- chalcopyrite silver aluminum diselenide (space group I-42d), electrons: PBEsol on HSE06 bands highest phonon energy 48 meV
- MnAg3S4 (space group I-42m), (100) surface, 8.4 Å film: DFT (LDA) (remark: doubtful: it includes the strain energy of another functional's geometry) surface energy 0.6 J/m2